PET-OMat-S (machine-learned potential) run on Fe2Sr2BaO6 (I4/mmm) (remark: not the ground state) finished: bulk elastic modulus = 101 GPa
PBEsol run on In2ScYN4 (P2/m), neutral N vacancy (next to 3 In, 2 Sc and 1 Y), cell size N_atoms = 32 finished: theoretical width of the largest electronic gap close to E_F = 0.954 eV, theoretical gap between the highest occupied and lowest unoccupied levels = 0.000 eV
r²SCAN run on Y4ScSe5 (I4/mmm) finished: nearest-neighbour Sc–Se distance = 2.74 Å, nearest-neighbour Y–Se distance = 2.86 Å
r²SCAN+rVV10 with HSE06 band edges run on Fd-3m Si(110) on Immm Na2PtO2(001) finished: valence-band edge of Si above that of Na2PtO2 = 0.208 eV, conduction-band edge of Si above that of Na2PtO2 = -1.86 eV
r²SCAN run on CoCu2GeSe4 (I-42m) finished: copper electric field gradient (V_zz) = -1.30 ×10²¹ V/m², asymmetry parameter of the electric field gradient at Cu = 0.05, unsigned quadrupole coupling constant (QCC) of Cu = 6.94 MHz, highest zero-field quadrupole resonance frequency of the Cu nuclei = 3.47 MHz, cobalt electric field gradient (V_zz) = 3.19 ×10²¹ V/m², asymmetry parameter of the electric field gradient at Co = 0.02
r²SCAN+U+rVV10 run on Rb4FeSbCl12 (P4/mmm) finished: average Bader volume of Rb = 26.9 Å3, average Bader volume of Fe = 9.1 Å3, average Bader volume of Sb = 12.2 Å3, average Bader volume of Cl = 30.1 Å3
r²SCAN+rVV10 run on Sc4SbTe3 (I4/mmm) finished: single-crystal elastic constant C11 = 172 GPa, single-crystal elastic constant C12 = 21.3 GPa, single-crystal elastic constant C13 = 21.4 GPa, single-crystal elastic constant C33 = 158 GPa, single-crystal elastic constant C44 = 22.7 GPa, single-crystal elastic constant C66 = 22.4 GPa
r²SCAN run on V2Ti3Si4 (P21/c), +1.5% biaxial strain in the (001) plane finished: distance from vanadium to the furthest atom in its first coordination sphere = 2.691 Å, out-of-plane strain normal to (001) = -0.686 %
r²SCAN run on Ti2ZrTe (Cmcm) finished: mean Bader charge on zirconium atoms = 1.08 e, mean Bader charge on titanium atoms = 0.36 e, mean Bader charge on tellurium atoms = -1.80 e
PBEsol run on Nb10Ta (C2/m), pressure: 10 GPa finished: average DOS within approximately ±0.4 eV of the Fermi level = 1.308 states/eV per atom
r²SCAN run on Al4NiCo2 (R3m), (11-20) slab, t_film = 5.4 Å finished: mean nearest-neighbor separation = 2.396 Å, separation of the film's two opposite outermost atomic planes = 4.388 Å, minimum atomic pair distance r_min = 2.310 Å
rVV10 run on ZrHf3Se6Te2 (Cm), 2D sheet, 2 monolayers finished: cleavage energy E_cl = 0.40 J m-2
DSH run on TiZr2HfO8 (Pm), +2% equibiaxial strain in (001) finished: theoretical minimum vertical band gap = 7.380 eV
PET-MAD-S 1.6 (machine-learned potential) run on Al4RuSc5 (P4/mmm) finished: second-order elastic constant C44 = 81.11 GPa, Poisson's ratio ν_H in the Hill approximation = 0.228, longitudinal sound velocity v_l (polycrystalline) = 6.415 km s⁻¹, polycrystalline shear wave velocity = 3.809 km s⁻¹, elastic-constant Debye temperature T_D = 473.9 K
r²SCAN+rVV10 run on CrCoCs2S4 (Fddd) finished: nearest-neighbour Cr–S distance = 2.18 Å, nearest-neighbour Co–S distance = 2.23 Å, nearest-neighbour Cs–S distance = 3.51 Å
HSE06 run on C11H10Cl2CuIN2S2 (P-1), (1 0 0) slab, Cl termination above H, from the bulk band edges finished: conduction band minimum below the vacuum level = 2.70 eV
r²SCAN run on Al2GaAu3 (P2_1/m), neutral Au vacancy (next to 3 Al, 3 Au and 3 Ga), cell size N_atoms = 24 finished: mean outward NN displacement Δr around the defect = -0.085 Å, maximum host-atom displacement Δr_max = 0.232 Å
HISS run on W5Nb3 (Im-3m) finished: average DOS within approximately ±0.2 eV of the Fermi level = 0.484 states/eV per atom
mBEEF run on Ag5Au4 (I4/mmm), (1 1 0) slab, t_film = 12.2 Å (remark: doubtful: it includes the strain energy of another functional's geometry) finished: surface formation energy = 0.77 J m-2
r²SCAN run on Au3Rb2Fr (P4/mmm) finished: density-of-states mass of conduction electrons = 0.52 m₀, effective conduction band density of states (300 K) = 9.5e+18 cm⁻³, energy of the next conduction band above the lowest one = 1.10 eV, hole eff. mass = 0.23 m₀, m_dh* = 0.21 m₀, valence-band effective DOS at 300 K = 2.5e+18 cm⁻³
r²SCAN with HSE06 band edges run on Ca2Ge (Fm-3m), Ca vacancy (remark: further charges may be stable) finished: (+2/-1) level's depth below the conduction band minimum = 0.61 eV, (-1/-2) level relative to the valence band maximum = 0.47 eV, (-1/-2) level's depth below the conduction band minimum = 0.56 eV
PBEsol run on Ta2Ba2Se2OF2 (I4/mmm) finished: enthalpy of formation = -2.15 eV/atom
r²SCAN run on BiAlSr2O6 (I4/m) (remark: doubtful) finished: hole effective mass m_h* harmonically averaged over directions = 1.288 m₀
r²SCAN run on SnMgO3 (I4/mcm) finished: cell volume per atom = 11.8 A^3/atom